Computed values

1. Cr3Mn3Zn2C2 (space group P-4m2): DFT-PBE (remark: another spin order may be lower) net moment per formula unit 11.02 μB
2. Ho2Cu3AgSi4 (space group P-4m2): DFT-r2SCAN (remark: 4f moments left out) total spin moment 0.00 μB per formula unit
3. Si2O3Br2 (space group R3): r²SCAN+rVV10 total spin moment per formula unit 0.00 μB
4. CrGa (space group Fd-3m): r²SCAN+rVV10 total magnetic moment 0.00 μB per formula unit
5. GdIrO3 (space group Imma): DFT-r2SCAN net magnetic moment per formula unit 7.0 μB
6. Re3SnAs6 (space group Cmce): r²SCANh magnetic moment per formula unit 0.00 μB
7. TiCu4Sn (space group F-43m): DFT-r2SCAN net magnetic moment per formula unit 1.88 μB
8. Sr2CuWO6 (space group I4/m): WC net magnetic moment 0.00 μB per formula unit